Ba1 Ga1 H1 Sn1 in P3m1, trigonal, substitutional N impurity at the Sn site (N_{Sn}) | r2SCAN with HSE06 band edges | ZPL (h⁺ capture at q = 0): 0.51 eV | Franck–Condon shift for hole capture at charge 0: 0.10 eV | emission peak energy for radiative hole capture in charge state 0: 0.41 eV | full width at half maximum of the emission band at 300 K for hole capture at charge 0: 0.17 eV